With PET-OMAD-S (machine-learned potential), we obtain for ZnTiIr2 (#225) a cell volume (Z = 4) of 221.6 Å³ and a volume per atom of 13.85 Å³.
Calculations on ZrTaAu8 (#65) with HISS yield a cell volume of 357.7 Å³ and a number of atoms in the cell of 20.
Calculations on TiTaW (#156) with SevenNet-0 (machine-learned potential) yield a cell volume V of 51.02 Å³, a number of formula units Z of 1 and a volume per atom of 17.01 Å³.
With GGA-PBEsol, we obtain for In3AlAs4 (#65) a volume of the unit cell of 344.8 Å³ and a number of formula units Z of 2.
Calculations on Li2H4TeO6 (#12) with r2SCAN+D4 yield a unit-cell volume (Z = 2) of 215.3 Å³.
Calculations on ZrTiGe2 (Pmn21) with GGA-PBE yield a volume of the unit cell (8 atoms) of 141.0 Å³ and a volume per atom of 17.62 Å³.
Calculations on CuCo (#51) with HSE (remark: doubtful) yield a unit cell volume (Z = 2) of 48.84 Å³.
Calculations on PbCl2-type ThS2 (Pnma) with GGA-PBEsol yield a volume of the unit cell of 260.3 Å³, a number of formula units Z of 4 and a volume per atom of 21.69 Å³.
Calculations on FeGa (#123) with OFR2 yield a cell volume V (Z = 1) of 25.32 Å³.
Calculations on LaAlSn (#187) with GGA-PBEsol yield a cell volume V (3 atoms) of 77.16 Å³.
With r²SCAN, we obtain for CsNaSe (P4/nmm) a unit-cell volume of 202.3 Å³ and a number of formula units Z of 2.
Calculations on Hf3NbCN3 (#221) with GGA-PBEsol yield a volume of the conventional unit cell of 90.62 Å³ and a number of atoms in the cell of 8.
With r²SCAN, we obtain for Ca2Pt6BP (#59) a volume of the conventional unit cell (Z = 2) of 341.8 Å³ and a volume per atom of 17.09 Å³.
With r²SCAN, we obtain for La2PtAu3 (#25) a cell volume V (Z = 1) of 144.8 Å³.
Calculations on InAl2N3 (P-3m1) with PET-MAD-S 1.6 (machine-learned potential) yield a unit cell volume (6 atoms) of 58.03 Å³.
Calculations on W3MoSe8 (#25) with PBE+D3(BJ) yield a unit cell volume of 238.1 Å³, a number of formula units Z of 1 and a volume per atom of 19.84 Å³.
Calculations on Tl8Si3Te3Se7 (#1) with r2SCAN+rVV10 yield a volume of the unit cell of 656.7 Å³ and a number of atoms in the cell of 21.
Calculations on HfTiPd4Al2 (#187) with PET-MAD-S 1.6 (machine-learned potential) yield a unit cell volume (8 atoms) of 130.1 Å³ and a volume per atom of 16.27 Å³.
Calculations on ordered Mg0.25Zn0.75O (#6) with rigid-ion Morse (force field) yield a unit-cell volume of 93.89 Å³ and a number of atoms in the cell of 8.
Calculations on KLiMgO2 (#12) with MACE-MPA-0 (machine-learned potential) yield a unit cell volume (Z = 4) of 275.0 Å³.
With r²SCAN, we obtain for Cr3W2O15 (#5) a unit cell volume (40 atoms) of 514.0 Å³.
Calculations on gallium niobate (#13) with LDA yield a unit cell volume (12 atoms) of 124.5 Å³.
Calculations on NbRuIr2 (#123) with MACE-MPA-0 (machine-learned potential) yield a volume of the unit cell (4 atoms) of 60.68 Å³.
Calculations on Y2Ni5Cu5 (#47) with r²SCAN yield a unit cell volume (Z = 1) of 165.4 Å³.
With r²SCAN, we obtain for strontiofluorite (strontium fluoride) a unit-cell volume (Z = 4) of 194.2 Å³.
Calculations on Al5BiP4 (Cm) with r2SCAN+rVV10 yield a unit cell volume of 3432 Å³ and a number of atoms in the cell of 160.
With GGA-PBE, we obtain for KInSe2 (#15) a unit cell volume of 2142 Å³ and a number of formula units Z of 16.
Calculations on Li3YBi2 (#164) with GGA-PBE yield a unit cell volume (6 atoms) of 136.9 Å³.
With r2SCAN+D3(BJ)-ATM, we obtain for Ca2BiTaO6 (#148) a volume of the conventional unit cell (hexagonal axes, Z = 3) of 418.8 Å³ and a volume per atom of 13.96 Å³.
With PET-OMAD-S (machine-learned potential), we obtain for K2LuTlI6 (#146) a conventional cell volume (hexagonal axes) of 1331 Å³, a number of atoms in the cell of 30 and a volume per atom of 44.38 Å³.
Calculations on Co2NiPtSi8 (I4/mmm) with GGA-PBEsol yield a unit-cell volume (Z = 2) of 321.7 Å³.
Calculations on Au2AgIn (#38) with r²SCAN yield a cell volume of 294.7 Å³ and a number of formula units Z of 4.